Calculated properties

Within r2SCAN meta-GGA, monoclinic BaCu3Si2 (No. 12) is found to have a ρλ along the worst axis of 36.1 ×10⁻¹⁶ Ω m².
tetragonal ScNi6B4 (No. 121) was studied in r2SCAN meta-GGA, where its ρλ along the worst axis equals 36.1 ×10⁻¹⁶ Ω m².
orthorhombic Nb3V3Rh2 (No. 25) was studied in r2SCAN meta-GGA, where its ρλ along the worst axis equals 15.9 ×10⁻¹⁶ Ω m².
Within r2SCAN+rVV10, Tl3Mn2PuSe6 (C2/m) is found to have a ρλ along the worst axis of 110 ×10⁻¹⁶ Ω m² and a spin polarisation of the current of 84 %.
tetragonal CaNi4Sn2 (No. 140) was studied in r2SCAN meta-GGA, where its ρλ along the worst axis equals 21.1 ×10⁻¹⁶ Ω m².
hexagonal HfZrCSe (No. 187) was studied in r2SCAN meta-GGA, where its ρλ along the worst axis equals 59.1 ×10⁻¹⁶ Ω m².
Within r2SCAN meta-GGA, Sc4Co3Ga16 (P4/mmm) is found to have a ρλ along the worst axis of 90.3 ×10⁻¹⁶ Ω m².
Rh5Pt4 (I4/mmm) was studied in r2SCAN meta-GGA, where its ρλ along the worst axis equals 4.63 ×10⁻¹⁶ Ω m² and its spin polarisation of the current equals 8 %.
tetragonal SrCuGa2Al (No. 119) was studied in r2SCAN meta-GGA, where its ρλ along the worst axis equals 14.5 ×10⁻¹⁶ Ω m².
Within r2SCAN meta-GGA, hexagonal Ca3CuGa3Ge2 (No. 189) is found to have a ρλ along the worst axis of 36.5 ×10⁻¹⁶ Ω m².
Within r2SCAN+rVV10, K4Pu3ZrSe8 (R-3m) is found to have a ρλ along the worst axis of 378 ×10⁻¹⁶ Ω m² and a spin polarisation of the current of 100 %.
Within r2SCAN meta-GGA, monoclinic CrIrSe4 (No. 14) is found to have a ρλ along the worst axis of 37.8 ×10⁻¹⁶ Ω m² and a spin polarisation of the current of -34 %.
orthorhombic SrAgSi2 (No. 63) was studied in r2SCAN meta-GGA, where its ρλ along the worst axis equals 38.3 ×10⁻¹⁶ Ω m².
Within r2SCAN meta-GGA, orthorhombic Hf3Ti2Cu3 (No. 71) is found to have a ρλ along the worst axis of 24.3 ×10⁻¹⁶ Ω m².
Within r2SCAN meta-GGA, TiVCP (P-3m1) is found to have a ρλ along the worst axis of 24.5 ×10⁻¹⁶ Ω m².
Within r2SCAN meta-GGA, trigonal Pd3CuAg2 (No. 164) is found to have a ρλ along the worst axis of 15.9 ×10⁻¹⁶ Ω m².
Within r2SCAN+rVV10, tetragonal Ba2Cu (No. 139) is found to have a ρλ along the worst axis of 28.7 ×10⁻¹⁶ Ω m².
Ca2Ru7B8 (P42/m) was studied in r2SCAN meta-GGA, where its ρλ along the worst axis equals 39.5 ×10⁻¹⁶ Ω m².
Within r2SCAN meta-GGA, tetragonal Cr3Mn (No. 123) is found to have a ρλ along the worst axis of 22.1 ×10⁻¹⁶ Ω m² and a spin polarisation of the current of 73 %.
Within r2SCAN meta-GGA, monoclinic Fe5Ni7 (No. 12) is found to have a ρλ along the worst axis of 13.3 ×10⁻¹⁶ Ω m² and a spin polarisation of the current of 78 %.
tetragonal NbRuRhGa (No. 119) was studied in r2SCAN meta-GGA, where its ρλ along the worst axis equals 97.2 ×10⁻¹⁶ Ω m².
Within r2SCAN meta-GGA, trigonal Mg4Pd2Ag3 (No. 164) is found to have a ρλ along the worst axis of 9.72 ×10⁻¹⁶ Ω m².
Within r2SCAN meta-GGA, orthorhombic Y3AuC (No. 62) is found to have a ρλ along the worst axis of 45.2 ×10⁻¹⁶ Ω m² and a spin polarisation of the current of -7 %.
Within r2SCAN meta-GGA, tetragonal VPt7 (No. 139) is found to have a ρλ along the worst axis of 13.8 ×10⁻¹⁶ Ω m² and a spin polarisation of the current of 9 %.
orthorhombic LaZn7Al5 (No. 44) was studied in r2SCAN meta-GGA, where its ρλ along the worst axis equals 15.4 ×10⁻¹⁶ Ω m².
Within r2SCAN meta-GGA, monoclinic Y2W4Ni3C3 (No. 15) is found to have a ρλ along the worst axis of 26.8 ×10⁻¹⁶ Ω m² and a spin polarisation of the current of 19 %.
hexagonal Mg2PdSn (No. 194) was studied in r2SCAN meta-GGA, where its ρλ along the worst axis equals 55.6 ×10⁻¹⁶ Ω m².
Ba3Au2Zn (Pnma) was studied in r2SCAN meta-GGA, where its ρλ along the worst axis equals 59.5 ×10⁻¹⁶ Ω m².
Within r2SCAN meta-GGA, tetragonal ordered CaPt2Ge0.5Si1.5 (No. 115) is found to have a ρλ along the worst axis of 74.2 ×10⁻¹⁶ Ω m².
Within r2SCAN meta-GGA, rhombohedral Ba2MgAu6Si (No. 166) is found to have a ρλ along the worst axis of 64.2 ×10⁻¹⁶ Ω m².
Within r2SCAN meta-GGA, monoclinic La7Rh4Pt (No. 8) is found to have a ρλ along the worst axis of 28.6 ×10⁻¹⁶ Ω m².
Within r2SCAN+rVV10, monoclinic La6As3Te2Se (No. 12) is found to have a ρλ along the worst axis of 27.9 ×10⁻¹⁶ Ω m².